Calculated properties

Formula	Space group	Functional	Number of electrons in occupied 3d states per Sc atom	Centroid of the occupied Sc 3d PDOS (EF = 0) [eV]	Number of electrons in occupied 3p states per P atom	Centroid of the occupied P 3p PDOS (EF = 0) [eV]	Number of electrons in occupied 4p states per Se atom	Centroid of the occupied Se 4p PDOS (EF = 0) [eV]
Sc6PSe2S3	C2/m, No. 12	DFT-r2SCAN	1.9	-3.44	4.0	-3.78	4.8	-4.93